Calculated properties

## La<sub>2</sub>Mg<sub>3</sub>Zn<sub>2</sub> (space group C2/m)
r2SCAN meta-GGA results
magnitude of the Zn quadrupole coupling constant: 12.3 MHz
Zn NQR frequency ν<sub>NQR</sub> (highest line): 3.67 MHz

## alpha-Bi(SeO<sub>3</sub>)Cl
r2SCAN meta-GGA results
specific heat capacity at constant volume c<sub>V</sub> (T = 298 K): 0.331 J/(g K)

## glassy Ti<sub>22.8</sub>Al<sub>10.2</sub>Si<sub>2.1</sub>O<sub>65</sub>
r2SCAN with HSE06's shift results
remark: a learned potential made the glass
theoretical band gap energy by the Tauc method: 4.123 eV
refractive index at 633 nm: 2.168

## Y(NO<sub>3</sub>)<sub>3</sub> (yttrium nitrate) (space group P2<sub>1</sub>/c)
GW (G0W0@HSE06) results
theoretical bandgap: 7.90 eV